When KNa2SbF6 [R3] is calculated with r²SCAN+SOC, the valence spin splitting is 2 meV, the conduction spin splitting is 4 meV and the conduction spin splitting coefficient α is 0.09 eV Å.
When KLaP4O12 [P2_1] is calculated with r²SCAN+SOC, the valence spin splitting is 4 meV, the valence spin splitting coefficient α is 0.06 eV Å and the conduction spin splitting is 7 meV.
When C26H42Si2 [P-1] is calculated with r²SCAN+SOC, the valence spin splitting is 0.00 meV, the valence spin splitting coefficient α is 0.00 eV Å, the conduction spin splitting is 0.00 meV and the conduction spin splitting coefficient α is 0.00 eV Å.
We ran r²SCAN+SOC on Ba2YNbO6 [I4/m] and found that its valence spin splitting is 0.00 meV, its valence spin splitting coefficient α is 0.00 eV Å, its conduction spin splitting is 0.00 meV and its conduction spin splitting coefficient α is 0.00 eV Å.
We ran r²SCAN+SOC on Ba2(OH)2IBr [P3m1] and found that its valence spin splitting is 0.00 meV and its conduction spin splitting is 0.00 meV.
When C18H12N4O4 [P-1] is calculated with r²SCAN+SOC, the valence spin splitting is 0.00 meV, the valence spin splitting coefficient α is 0.00 eV Å, the conduction spin splitting is 0.00 meV and the conduction spin splitting coefficient α is 0.00 eV Å.
We ran r²SCAN+SOC on Na2ZnTi3O8 [R3m] and found that its valence spin splitting is 0.00 meV and its conduction spin splitting is 0.00 meV.
We ran r²SCAN+SOC on InS [R-3m] and found that its valence spin splitting is 0.00 meV, its valence spin splitting coefficient α is 0.00 eV Å, its conduction spin splitting is 0.00 meV and its conduction spin splitting coefficient α is 0.00 eV Å.
When Li4AlSbO6 [C2] is calculated with r²SCAN+SOC, the valence spin splitting is 0.00 meV and the conduction spin splitting is 0.00 meV.
We ran r²SCAN+SOC on K10Be4O9 [P-1] and found that its valence spin splitting is 0.00 meV, its valence spin splitting coefficient α is 0.00 eV Å, its conduction spin splitting is 0.00 meV and its conduction spin splitting coefficient α is 0.00 eV Å.
We ran r²SCAN+SOC on Rb2HfMoN4 [I-4] and found that its valence spin splitting is 0.00 meV and its conduction spin splitting is 0.00 meV.
When Cs2Ru(NO)Cl5·2H2O [P2_1/c] is calculated with r²SCAN+SOC, the valence spin splitting is 0.00 meV, the valence spin splitting coefficient α is 0.00 eV Å, the conduction spin splitting is 0.00 meV and the conduction spin splitting coefficient α is 0.00 eV Å.
We ran r²SCAN+SOC on Fr2PoBr6 [Fm-3m] and found that its valence spin splitting is 0.00 meV, its valence spin splitting coefficient α is 0.00 eV Å, its conduction spin splitting is 0.00 meV and its conduction spin splitting coefficient α is 0.00 eV Å.
When SrCaP2 [P-62m] is calculated with r²SCAN+SOC, the valence spin splitting is 0.00 meV and the conduction spin splitting is 0.00 meV.
When RbLiSeF6 [P312] is calculated with r²SCAN+SOC, the valence spin splitting is 1 meV, the conduction spin splitting is 5 meV and the conduction spin splitting coefficient α is 0.09 eV Å.
We ran r²SCAN+SOC on Tl2Ca2USe6 [C2/m] and found that its valence spin splitting is 0.00 meV, its valence spin splitting coefficient α is 0.00 eV Å, its conduction spin splitting is 0.00 meV and its conduction spin splitting coefficient α is 0.00 eV Å.
When Ag2GeO2F2 [C2/m] is calculated with r²SCAN+SOC, the valence spin splitting is 0.00 meV, the valence spin splitting coefficient α is 0.00 eV Å, the conduction spin splitting is 0.00 meV and the conduction spin splitting coefficient α is 0.00 eV Å.
When C10H8Cl3N3OS [P-1] is calculated with r²SCAN+SOC, the valence spin splitting is 0.00 meV, the valence spin splitting coefficient α is 0.00 eV Å, the conduction spin splitting is 0.00 meV and the conduction spin splitting coefficient α is 0.00 eV Å.
When FrBrCl [I4/mmm] is calculated with r²SCAN+SOC, the valence spin splitting is 0.00 meV, the valence spin splitting coefficient α is 0.00 eV Å, the conduction spin splitting is 0.00 meV and the conduction spin splitting coefficient α is 0.00 eV Å.
When C4H8ClNO2S [P2_1/c] is calculated with r²SCAN+SOC, the valence spin splitting is 0.00 meV, the valence spin splitting coefficient α is 0.00 eV Å, the conduction spin splitting is 0.00 meV and the conduction spin splitting coefficient α is 0.00 eV Å.
When Ba3SrO4 [Pm-3m] is calculated with r²SCAN+SOC, the valence spin splitting is 0.00 meV, the valence spin splitting coefficient α is 0.00 eV Å, the conduction split off energy is 0.010 eV, the conduction spin splitting is 0.00 meV and the conduction spin splitting coefficient α is 0.00 eV Å.
When Li4ICl3 [Pmn2_1] is calculated with r²SCAN+SOC, the valence spin splitting is 0.00 meV and the conduction spin splitting is 0.00 meV.
When Ti2Ni2GaBi [I-42d] is calculated with r²SCAN+SOC, the valence spin splitting is 2 meV, the conduction spin splitting is 11 meV and the conduction spin splitting coefficient α is 0.25 eV Å.
When Mg2InSbO6 [R3] is calculated with r²SCAN+SOC, the valence spin splitting is 9 meV and the conduction spin splitting is 0.00 meV.